Calculated properties

crystalline RuW/a-ZrO2 stack, with 2 O/nm² at the interface by r2SCAN (remark: a learned potential made the glass; this method failed its lab check) → Φm,eff 4.184 eV
HfMo/a-Al2O3 stack by r2SCAN (remark: a learned potential made the glass; this method failed a lab check: effective work function on HfO₂) → Φm,eff 3.771 eV